{"formula": "Tl on AlGaN2(0001)", "xc": "r2SCAN with HSE06 band edges", "remark": "this method failed its lab check", "electron barrier height [eV]": 1.34, "hole barrier height [eV]": 2.84}
{"formula": "rhombohedral Ba₃SrPt₈", "sg": "R3m", "xc": "r2SCAN", "abs. cross section per particle volume (small sphere in water, 400–700 nm) [μm²/μm³]": 19, "abs. cross section per particle volume (small sphere in water, 700–1350 nm) [μm²/μm³]": 4.8}
{"formula": "C6H6CdN4", "sg": "P-1", "xc": "r2SCAN+rVV10", "Cd 4d electron count per atom (filled states)": 9.9, "barycentre of the filled part of the Cd 4d band referenced to the valence band edge Ev [eV]": -6.76, "C 2p electron count per atom (filled states)": 2.7, "barycentre of the filled part of the C 2p band referenced to the valence band edge Ev [eV]": -4.23, "N 2p electron count per atom (filled states)": 3.5, "barycentre of the filled part of the N 2p band referenced to the valence band edge Ev [eV]": -3.64}
{"formula": "ScTi2N3", "sg": "Immm", "xc": "r2SCAN", "superconducting gap Δ [meV]": 0.66, "relative width of the superconducting gap distribution [%]": 54, "superconducting London penetration depth [nm]": 40, "superconducting coherence length [nm]": 130, "electronic heat capacity coefficient renormalised by electron-phonon coupling [mJ/(K² mol of formula units)]": 7.4, "D(EF) including both spins [per eV per atom]": 0.34}
{"formula": "Ca4PtO6", "sg": "R-3c", "case": "(01-12) surface, ending in half a plane of O over half a plane of PtO and Ca", "xc": "r2SCAN", "workfunction [eV]": 5.15}
{"formula": "a-Sc–Zr–Hf–O (17.8 at.% Sc, 10.9 at.% Zr, 7.6 at.% Hf and 63.7 at.% O)", "xc": "r2SCAN+rVV10", "remark": "a learned potential made the glass", "density ρ [g/cc]": 5.62}
{"formula": "Sr14Sn3As12", "sg": "R3", "xc": "r2SCAN+rVV10", "nearest-neighbour bond length d(Sn–As) [Å]": 2.62, "nearest-neighbour bond length d(Sr–As) [Å]": 3.08}
{"formula": "orthorhombic InSnGeAs(100) surface", "sg": "Pmn2₁", "xc": "r2SCAN+rVV10", "surface energy σ [J/m²]": 0.82}
{"formula": "Li4TiO4", "sg": "Cmcm", "xc": "r2SCAN", "elastic constant C44 [GPa]": 51.5, "elastic constant C55 [GPa]": 47.3, "elastic constant C66 [GPa]": 30.5}
{"formula": "Ca2Ru2Zn15", "sg": "R-3m", "xc": "r2SCAN", "volume [Å3/atom]": 15.6}
{"formula": "tetragonal CdIn₂GeAs₄", "sg": "I-42m", "xc": "r2SCAN+rVV10", "percent a-axis strain at 1% volumetric strain": 0.32, "percent c-axis strain at 1% volumetric strain": 0.36}
{"formula": "monoclinic BiCdSe₂Br", "sg": "C2/m", "xc": "r2SCAN+rVV10", "Vzz(Bi) [×10²¹ V/m²]": -25.6, "EFG asymmetry parameter η at the Bi site": 0.11, "absolute value of eQV_zz/h at the bismuth nucleus [MHz]": 261, "highest Bi NQR frequency [MHz]": 43.5, "Vzz(Br) [×10²¹ V/m²]": -14.7, "EFG asymmetry parameter η at the Br site": 0.20}